Computed values

1. TaTiW3 (I4mm): r2SCAN meta-GGA unit cell volume 162.5 Å³, number of atoms in the cell 10
2. Bi3Mn2S8Sb (Cm): r2SCAN+rVV10 unit cell volume 650.2 Å³, number of atoms in the cell 28, volume per atom 23.22 Å³
3. Co3Fe3Ni2 (Immm): r2SCAN meta-GGA unit cell volume (Z = 2) 179.2 Å³
4. bismuth dioxide (I4/m): r2SCAN meta-GGA unit cell volume (24 atoms) 476.6 Å³
5. calcium titanate (Pm-3m): DFT (PBEsol) unit cell volume (Z = 1) 56.92 Å³
6. BaCa3Co2Na2N2 (Fmmm): HSE06 hybrid DFT unit cell volume 834.2 Å³, number of atoms in the cell 40
7. AlIn2MnSr (P4/mmm): PET-OMat-S (machine-learned potential) (remark: not the ground state) unit cell volume 121.3 Å³, number of formula units Z 1
8. thallium hexachlorostannate (Fm-3m): DFT (PBE) unit cell volume 1078 Å³, number of atoms in the cell 36, volume per atom 29.95 Å³
9. Hg9O2 (C2/m): r2SCAN+rVV10 unit cell volume 473.0 Å³, number of atoms in the cell 22, volume per atom 21.50 Å³
10. Co2IrNb2 (P4/mbm): r2SCAN meta-GGA unit cell volume 141.1 Å³, number of formula units Z 2
11. AlPt2 (Fm-3m): MS2 unit cell volume 190.8 Å³, number of atoms in the cell 12
12. ordered In0.5Ga0.5Y2N3 (Cm): DFT (PBEsol) unit cell volume (24 atoms) 374.0 Å³